According to AM05, NaCl-type LaSb has a unit cell volume (8 atoms) of 269.5 Å³ and a volume per atom of 33.69 Å³. At the HSE03 level, Cu8InSn2 (C2/m) shows a conventional cell volume (22 atoms) of 328.3 Å³ and a volume per atom of 14.92 Å³. At the PET-MAD-S 1.6 (machine-learned potential) level, SrCuBi (P6̄m2, No. 187) shows a volume of the unit cell of 83.91 Å³ and a number of atoms in the cell of 3. At the PBEsol+D3 level, BaCaS2 (R-3m) shows a unit-cell volume (hexagonal axes) of 318.0 Å³ and a number of formula units Z of 3. According to r2SCAN0, Hf₇OsO₁₆ (Fm3̄m, No. 225) has a cell volume V (96 atoms) of 1006 Å³ and a volume per atom of 10.48 Å³. According to r²SCAN, CaTm₂O₄ (Cmcm, No. 63) has a cell volume (28 atoms) of 376.3 Å³ and a volume per atom of 13.44 Å³. At the HSE level, Ti₅MoRh₄ (P4/mmm, No. 123) shows a conventional cell volume (10 atoms) of 147.9 Å³ and a volume per atom of 14.79 Å³. At the r²SCAN level, YIr₂O₆ (P3̄1m, No. 162) shows a unit cell volume of 112.1 Å³, a number of atoms in the cell of 9 and a volume per atom of 12.46 Å³. At the PET-OMAD-S (machine-learned potential) level, ZrAu4 (I4/mmm) shows a unit-cell volume (10 atoms) of 178.4 Å³. At the TPSS level, Cu₄Al₂InBS₈ (C2, No. 5) shows a unit cell volume (Z = 2) of 581.1 Å³. According to GGA-PBE, B2 NiAl (Pm-3m) has a unit cell volume (2 atoms) of 24.23 Å³. At the HSE level, zinc-blende BAs shows a unit cell volume (8 atoms) of 108.6 Å³ and a volume per atom of 13.58 Å³. According to PET-OMat-S (machine-learned potential), CrV₃C₂N₂ (P6̄m2, No. 187) has a cell volume (8 atoms) of 70.14 Å³. According to PET-OMat-S (machine-learned potential), BaMgSnAs2 (Cmc21) has a cell volume V of 583.2 Å³ and a number of atoms in the cell of 20. At the PET-OMat-S (machine-learned potential) level, Fe7Pb (I4/mmm) shows a cell volume (16 atoms) of 209.0 Å³ and a volume per atom of 13.06 Å³. At the r²SCAN level, AlTi3N4 (Pm-3m) shows a cell volume of 74.16 Å³ and a number of atoms in the cell of 8.